Ag$_{2}$O$_{3}$S (P2$_{1}$/c), conduction electrons by HSE06 + SOC → maximum power factor divided by relaxation time at 300 K 14 ×10¹⁰ W/(m K² s), maximum power factor divided by relaxation time at 600 K 25 ×10¹⁰ W/(m K² s), maximum power factor divided by relaxation time at 900 K 31 ×10¹⁰ W/(m K² s)
Y2HfPt4Ga3 (P-4m2) by DFT-r2SCAN → ΔH$_{f}$ -1.06 eV/atom
tetragonal MoO$_{2}$(100) on tetragonal HgCdTe$_{2}$(100) [zincblende (110)] by r2SCAN+rVV10 → shortest interfacial contact distance 3.12 angstrom, interface dipole barrier 0.96 eV
BaO$_{12}$Sn$_{4}$Sr$_{3}$ (Pm) by DFT-r2SCAN → E$_{hull}$ 10 meV/atom, cohesive energy (E$_{coh}$) 5.19 eV/atom, mass density 6.57 g/cc, ΔE$_{f}$ with SOC -2.462 eV/atom
cubic VH$_{2}$(111) on cubic GaAs(111)B by r2SCAN+rVV10 (remark: this method failed a lab check: work of separation) → separation work 1.06 J/m²
tetragonal NbAs(101) on tetragonal HgCdTe$_{2}$(001) [zincblende (100)] by r2SCAN+rVV10 → shortest interfacial contact distance 2.59 angstrom, interface dipole barrier -0.13 eV
C49-TiSi$_{2}$(010)/Si(001):H_i (interface site), sheet concentration of 1.69×10¹⁴ atoms/cm² by DFT-HSE06 (remark: another sort of site lies lower; an idealized interface; the same calculation in r2SCAN failed its lab check) → change in electron barrier height upon doping 0.05 eV
Al$_{3}$AuLa$_{3}$Si$_{2}$ (P$\bar{6}$2m), (10$\bar{1}$0) surface plane, 18.7 Å thick film by HISS → calculated band gap 0.00 eV
triclinic CoO$_{6}$V$_{2}$, (110) surface plane, top layer O, then a half layer of O, O, V and V$_{2}$O$_{2}$, from the bulk band edges by DFT-HSE06 → E$_{vac}$ − E$_{VBM}$ 8.51 eV
orthorhombic BaSi$_{2}$ (Pnma), Sb$_{Si}$, 4c position, (x, y, z) = (0.41, 0.25, 0.59), growth chemical potentials minimizing the defect's E$_{form}$ by r2SCAN with HSE06 band edges → midgap formation energy 0.98 eV
Ag$_{2}$Ba$_{2}$Br (R$\bar{3}$m) by r2SCAN+rVV10 → mean atomic volume 33.7 Å^3/atom
GeO$_{4}$Pt (C2/m), at 600 kelvin by r2SCAN+rVV10 → median group velocity v$_{g}$ of the heat carriers in the most thermally resistive direction 1.3 km s⁻¹, τ$_{median}$ of heat carriers along the axis of smallest κ 28 ps
Cl$_{5}$K$_{3}$Mn (I4/mcm) by r2SCAN+U+rVV10 shifted to the HSE06 gap → static index of refraction (electronic only) 1.63, ε$_{∞}$ 2.67, index of refraction at 589 nm 1.65, birefringence Δn at long wavelengths 0.011, birefringence at a wavelength of 589 nm 0.012, V-number 45
Ga$_{9}$La$_{3}$Ru$_{2}$ (Immm) by DFT-r2SCAN → ρλ along the worst axis 62.4 ×10⁻¹⁶ Ω m²
BaCu2GeSe4 (P3121) by r2SCAN+rVV10 → K$_{0}$ 54 GPa
Ca2IrCuN (P4/mmm) by DFT-r2SCAN → mean atomic volume 18.6 Å^3/atom